Computed values

With r2SCAN+rVV10, we obtain for Rb$_{2}$CaCl$_{3}$F (Immm) a principal component of the electric field gradient at the rubidium site of 1.61 ×10²¹ V/m², an asymmetry parameter of the electric field gradient at Rb of 0.78, a modulus of the rubidium nuclear quadrupole coupling e²Qq/h of 5.21 MHz, a highest pure quadrupole resonance frequency of rubidium of 2.86 MHz, a principal component of the electric field gradient at the calcium site of -5.15 ×10²¹ V/m² and an asymmetry parameter of the electric field gradient at Ca of 0.08.
Calculations on Ta2ReMn (Fm-3m) with DFT (r2SCAN) yield a formation energy of -0.29 eV atom⁻¹.
Calculations on BaIrZn$_{3}$ (Imma) with DFT (r2SCAN) yield a n(Ba 5p) per atom summed over filled states of 6.0, an occupied Ba 5p band center relative to the Fermi level of -14.09 eV, a n(Ir 5d) per atom summed over filled states of 8.7, an occupied Ir 5d band center relative to the Fermi level of -2.48 eV, a n(Zn 3d) per atom summed over filled states of 10 and an occupied Zn 3d band center relative to the Fermi level of -7.10 eV.
With DFT (r2SCAN), we obtain for trirutile-type magnesium tantalate a temperature derivative of thermal pressure in the a direction at 300 K of 3.5 MPa/K, a b-axis thermal pressure coefficient at 300 K of 3.5 MPa/K and a ∂P$_{c}$/∂T at constant strain at 300 K of 5.1 MPa/K.
Calculations on CdHg4S2Se3 (Imm2) with DFT (PBEsol) yield a volume of 27.3 Å³/atom.
Calculations on Ag3AsS4 (Pmn21) with hybrid DFT (HSE06) yield a CBM effective mass of 0.21 m₀.
Calculations on Cs2MgSiTe4 (No. 121) with TPSS yield a formation energy of -0.77 eV atom⁻¹.
With DFT (r2SCAN), we obtain for Y2CuB4O10 (No. 14) an energy above the convex hull of 3 meV/atom, a cohesive energy per atom of 6.69 eV atom⁻¹ and a density ρ of 4.78 g/cm^3.
Calculations on Be substituting for Sn in IrSn (P-3m1) (1 in 18) with hybrid DFT (HSE06) yield an electronic DOS in a window of about ±0.4 eV centered on the Fermi energy of 0.290 states/eV per atom.
Calculations on iron incorporated on the indium sublattice in BiIn$_{3}$Te$_{6}$ (P2$_{1}$/m) (2e position (0.21, 0.25, 0.94), grown under conditions most conducive to this defect) with r2SCAN+rVV10 with HSE06 band edges yield a defect formation energy at mid-gap of 0.36 eV.
With DFT (r2SCAN), we obtain for Fr2TlCuF6 (Fm-3m) an energy above the convex hull of 27 meV/atom, a density ρ of 7.22 g/cm^3 and a ΔH$_{f}$ (incl. SOC) of -2.319 eV atom⁻¹.
With DFT (r2SCAN), we obtain for Sr$_{2}$Ag(AsO$_{4}$)$_{2}$ (C2/m) a n(Ag 4d) per atom summed over filled states of 9.4, a silver 4d band centre (filled states only, valence band top at zero) of -3.31 eV, a n(As 4s) per atom summed over filled states of 0.5, an arsenic 4s band centre (filled states only, valence band top at zero) of -8.73 eV, a n(As 4p) per atom summed over filled states of 1.2 and an arsenic 4p band centre (filled states only, valence band top at zero) of -5.12 eV.
Calculations on Ag3PS4 (Pmn21) (-0.5% biaxial strain in the (100) plane) with DFT (r2SCAN) yield a longest S–X distance (X = first-shell neighbor) of 2.070 Å and a relative change in the (100) interplanar spacing of 0.541 %.
Calculations on Sc$_{4}$Ir$_{3}$In (P4/mmm) with DFT (r2SCAN) yield a closest Sc–Ir contact distance of 2.80 Å and a closest Sc–In contact distance of 2.91 Å.
Calculations on BaY2O4 (Cmcm) with DFT (r2SCAN) yield a Fröhlich polaron constant α of conduction electrons of 2.32, a polaron binding energy for electrons of 153 meV, a polaron mass for electrons of 1.0 m₀ and a mean longitudinal optical phonon energy of 64 meV.
Calculations on AgSnAsSe$_{3}$ (P2$_{1}$/m) with r2SCAN+rVV10 yield an elastic constant C$_{11}$ of 40.8 GPa, an elastic constant C$_{12}$ of 35.3 GPa, an elastic constant C$_{13}$ of 15.8 GPa, an elastic constant C$_{22}$ of 96.0 GPa, an elastic constant C$_{23}$ of 21.3 GPa and an elastic constant C$_{33}$ of 61.5 GPa.